First-principles data

S vacancy in Tl2SiS3 (P-1) (site 2i at 0.13 0.51 0.23) was studied in HSE06 (remark: further charges may be stable), where its transition level above valence band (+2/0) equals 0.89 eV, its transition level below conduction band (+2/0) equals 1.75 eV, its transition level above valence band (0/-2) equals 2.51 eV and its transition level below conduction band (0/-2) equals 0.13 eV. An In-on-Sb antisite (InSb) in wurtzite indium(III) antimonide (P6_3mc, no. 186) was studied in r²SCAN+rVV10 with HSE06 band edges, where its transition level above valence band (0/-1) equals 0.09 eV, its transition level below conduction band (0/-1) equals 0.28 eV, its transition level above valence band (-1/-2) equals 0.35 eV and its transition level below conduction band (-1/-2) equals 0.02 eV. Within r²SCAN with HSE06 band edges, F on the O site (FO) in Sr2Sb2O2Se3 (C2/m, no. 12) (remark: By its imaginary polar vibration the perfect crystal would distort at 0 K, and these numbers are for the undistorted form) is found to have a transition level above valence band (+1/0) of 0.81 eV, a transition level below conduction band (+1/0) of 0.35 eV, a transition level above valence band (0/-1) of 0.93 eV and a transition level below conduction band (0/-1) of 0.23 eV. The H interstitial (H(i)) in γ-calcium orthogermanate was studied in DD-RSH-CAM, where its transition level above valence band (+1/-1) equals 5.75 eV and its transition level below conduction band (+1/-1) equals 1.94 eV. Te vacancy in Rb2Te3 (Pnma) (site 4c at 0.24 0.25 0.78) was studied in HSE06, where its transition level above valence band (0/-2) equals 1.10 eV and its transition level below conduction band (0/-2) equals 0.29 eV. The Ta self-interstitial (Ta(i)) in trirutile zinc tantalate was studied in HSE06, where its transition level above valence band (+5/+1) equals 3.61 eV, its transition level below conduction band (+5/+1) equals 0.86 eV, its transition level above valence band (+1/0) equals 3.85 eV and its transition level below conduction band (+1/0) equals 0.62 eV. Within r²SCAN+rVV10 with HSE06 band edges, the Se self-interstitial (Se(i)) in ordered Sb2Se1.5S1.5 (Pmc2_1, no. 26) (remark: further charges may be stable) is found to have a transition level above valence band (+4/+3) of 0.08 eV, a transition level below conduction band (+4/+3) of 1.41 eV, a transition level above valence band (+3/0) of 0.54 eV and a transition level below conduction band (+3/0) of 0.95 eV. Within r²SCAN with HSE06 band edges, a Ba vacancy (VBa) in barium magnesium carbonate (BaMg(CO3)2) (R-3, no. 148) (remark: further charges may be stable) is found to have a transition level above valence band (-1/-2) of 1.96 eV and a transition level below conduction band (-1/-2) of 4.30 eV. Within r2SCAN, a Si–Al defect pair (SiHf–AlHf) in ordered Hf0.5Zr0.5O2 (Pc, no. 7) (ordered alloy) (remark: some electrons of Al_Hf–Si_Hf(-3) may be the host's own) is found to have a transition level above valence band (-1/-3) of 4.32 eV. F on the S site (FS) in Se2S (C2, no. 5) was studied in DD-RSH-CAM, where its transition level above valence band (+1/0) equals 0.59 eV, its transition level below conduction band (+1/0) equals 1.66 eV, its transition level above valence band (0/-1) equals 1.41 eV and its transition level below conduction band (0/-1) equals 0.85 eV. Within r²SCAN with HSE06 band edges, the H interstitial (H(i)) in calcium iridium phosphide CaIr2P2 (P3_221, no. 154) (remark: further charges may be stable) is found to have a transition level above valence band (+1/-1) of 0.70 eV and a transition level below conduction band (+1/-1) of 0.02 eV. Al on the Zn site (AlZn) in ordered Mg0.4Zn0.6Se0.2S0.8 (I-4m2, no. 119) (site at 0 0 0, multiplicity 2, Wyckoff letter a) was studied in HSE06, where its transition level above valence band (+1/0) equals 3.48 eV and its transition level below conduction band (+1/0) equals 0.05 eV. Li on the Mg site (LiMg) in alpha-magnesium sulphate was studied in DD-RSH-CAM (remark: further charges may be stable), where its transition level above valence band (0/-1) equals 2.62 eV and its transition level below conduction band (0/-1) equals 8.08 eV. Within HSE06, F on the S site (FS) in Cu2HgSnSeS3 (Cm, no. 8) (site at 0.89 0 0.77, multiplicity 2, Wyckoff letter a) is found to have a transition level above valence band (+1/0) of 0.62 eV and a transition level below conduction band (+1/0) of 0.00 eV. Within HSE06, Al on the Si site (AlSi) in ilmenite-type magnesium metasilicate (remark: further charges may be stable) is found to have a transition level above valence band (0/-1) of 0.98 eV and a transition level below conduction band (0/-1) of 7.16 eV. Ga vacancy in Ga2AlN3 (Imm2) was studied in HSE06 (remark: further charges may be stable), where its transition level above valence band (-2/-3) equals 2.64 eV and its transition level below conduction band (-2/-3) equals 1.12 eV. Si on the Ga site (SiGa) in Sr2CuGaO3S (P4/nmm, no. 129) was studied in r²SCAN with HSE06 band edges, where its transition level above valence band (+1/0) equals 2.04 eV and its transition level below conduction band (+1/0) equals 0.02 eV. Si on Sb's site in Ba3SrSb2O9 (P-1) (site 2i at 0.36 0.69 0.16) was studied in r²SCAN with HSE06 band edges, where its transition level above valence band (0/-1) equals 1.98 eV and its transition level below conduction band (0/-1) equals 3.14 eV. Within HSE06, Cl on O's site in CaV2O6 (C2/m) (site 4i at 0.09 0 0.73) is found to have a transition level above valence band (+1/0) of 2.20 eV and a transition level below conduction band (+1/0) of 2.30 eV. A N–N defect pair (NO–NO) in IGZO (InGaZnO4) (P2/m, no. 10) (ordered alloy) was studied in HSE06 (remark: N_O–N_O(+4) can rearrange into a lower defect; N_O–N_O(+4) may not be converged; N_O–N_O(+3) may not be converged), where its transition level above valence band (+4/+3) equals 1.35 eV and its transition level below conduction band (+4/+3) equals 1.63 eV. K on the Ba site (KBa) in barium strontium oxide BaSr2O3 (Immm, no. 71) was studied in DD-RSH-CAM (remark: further charges may be stable), where its transition level above valence band (0/-1) equals 1.43 eV and its transition level below conduction band (0/-1) equals 3.96 eV. P on the W site (PW) in 2H-tungsten diselenide was studied in HSE06, where its transition level above valence band (0/-1) equals 0.53 eV and its transition level below conduction band (0/-1) equals 0.99 eV. Tb substituting for Ge in alpha-quartz germanium dioxide (P3_121) was studied in r²SCAN with HSE06 band edges (remark: further charges may be stable; 4f levels left out), where its transition level above valence band (+3/+2) equals 1.02 eV, its transition level below conduction band (+3/+2) equals 4.45 eV, its transition level above valence band (0/-1) equals 2.41 eV and its transition level below conduction band (0/-1) equals 3.06 eV. Within r2SCAN, a H–Sn defect pair (H(i)–Sn(Ga)) in gallium(III) nitride (GaN) is found to have a transition level above valence band (+2/0) of 1.49 eV.